Simulation summary

Calculations on Mg3IrNi2In3 [P-62m, no. 189] with r2SCAN meta-GGA yield a DOS within ~0.2 eV of E_F of 0.428 states/eV per atom.
Calculations on the (110) W2FeB2 surface [P4/mbm, no. 127] (outermost layer B, subsurface W2B2) with r2SCAN meta-GGA yield a work function φ of 5.05 eV.
With r2SCAN meta-GGA, we obtain for the Ta 4f XPS peak of CrB-type TaB (reference: tantalum, in space group 229) an E_B referred to the Fermi level of 22.67 eV, a ΔBE of 1.07 eV, an initial-state BE shift of 0.78 eV and a final-state screening contribution to the chemical shift of 0.29 eV.
Calculations on ScNbP2 [R3m] with PBEsol+DMFT yield a max. long-lived d moment (PM state) of 0.000 μ_B, a maximum instantaneous local moment of a d shell of 1.720 μ_B and a ratio of the quasiparticle effective mass to the band mass of 1.036.
With r2SCAN with spin–orbit coupling, we obtain for Ti2V2Co [I4/mmm, no. 139] a m_L(Ti) with spins along the c direction of -0.006 μ_B, a m_L(Co) with spins along the c direction of 0.038 μ_B and an orbital magnetic moment of titanium with spins along the a axis of -0.006 μ_B.
Calculations on MgNi4Al3 [P4/mmm] with r2SCAN meta-GGA yield a density of electronic states at ε_F of 0.44 per eV per atom.
With r2SCAN meta-GGA, we obtain for VCr2Pd8 [C2/m, no. 12] a bulk resistivity times mean free path along the axis where the product is largest of 21.8 ×10⁻¹⁶ Ω m².
With r2SCAN shifted to the HSE06 gap, we obtain for CsSi2BO6 [I4_1/acd, no. 142] a n_⊥c (λ = 589 nm) of 1.59 and an index of refraction for c-polarized light (589 nm) of 1.60.
With r2SCAN meta-GGA, we obtain for Zr3Ir2CuAl3 [P-62m, no. 189] a mean imaginary dielectric constant ε₂ due to interband transitions at wavelengths of 800 to 2500 nm of 36.
With r2SCAN+U, we obtain for ScV2O6 [Cm, no. 8] a calculated electronic band gap of 0.99 eV.
Calculations on melt-quenched amorphous Ta0.59Ti0.31Hf0.1O2.29 with r2SCAN with HSE06's shift (remark: a learned potential made the glass) yield a calculated E_Tauc of 4.365 eV and an optical constant n at 633 nm of 2.182.
With DFT (PBEsol), we obtain for Li2Be2PBi [P4mm, no. 99] (remark: doubtful: two programs disagree under PBEsol) a κ_L along the c axis at 300 K of 2.180 W/m·K.
With band alignment in G0W0 (on r2SCAN's bands), we obtain for the (0001) InGaSeS2 surface [P-3m1, no. 164] (remark: about 1.8 eV more on a face of like energy) an E_vac − E_VBM (G0W0, lowest-energy surface) of 6.31 eV and a surface electron affinity χ at the G_0W_0 level of 4.07 eV.
With PET-OMat-S (machine-learned potential), we obtain for UAgP2 [I4/mmm] an elastic stiffness coefficient c44 of 49.79 GPa, a Poisson's ratio (Hill) of 0.288, a longitudinal wave speed c_L in a polycrystal of 4.221 km/s, a transverse wave speed c_T in a polycrystalline solid of 2.304 km/s and a Debye temperature from elastic wave velocities of 291.7 K.
With r2SCAN+rVV10 shifted to the HSE06 gap, we obtain for Ca3PbTe4 [Cmmm, no. 65] a zero-frequency electronic refractive index of 2.72, an ε_inf of 7.43, a real refractive index (589 nm) of 3.01, a long-wavelength birefringence of 0.022, a birefringence Δn at 589 nm of 0.050 and an Abbe no. of 7.6.
Calculations on hole carriers in V2MoO8 [C2/m, no. 12] with r2SCAN with spin–orbit coupling (remark: The undoped crystal's own electrons and holes change the coefficient by 10 μV/K or more up to 10²⁰ per cm³ at 300 K, up to 10²¹ at 600 K and up to 10²¹ at 900 K, and the second set's often at heavier doping and lower temperature too. Those values, of which some even have their sign reversed, hang on the gap, and on giving electrons and holes the same relaxation time. r2SCAN usually makes a gap too narrow) yield a thermopower at 600 K for a doping level of 1e+18 cm⁻³ of -106 μV/K, a thermopower at 600 K for a doping level of 1e+19 cm⁻³ of -102 μV/K, a thermopower at 600 K for a doping level of 1e+20 cm⁻³ of -4 μV/K and a thermopower at 600 K for a doping level of 1e+21 cm⁻³ of 184 μV/K.